{"compound": "AsCo2O8P", "space_group": "P-1", "method": "r2SCAN+D3(BJ)", "mean nearest-neighbour (NN) distance of phosphorus for a coordination number of 6 [Å]": 1.739}